According to r²SCAN, Sc6Mn5Al7 (P63/mcm) has an electrons per atom (filled shells, Sc 3d) of 1.8, a band centre from the Fermi level (filled shells, Sc 3d) of -1.45 eV, an electrons per atom (filled shells, Mn 3d) of 5.6, a band centre from the Fermi level (filled shells, Mn 3d) of -2.88 eV, an electrons per atom (filled shells, Al 3p) of 2.7 and a band centre from the Fermi level (filled shells, Al 3p) of -2.78 eV.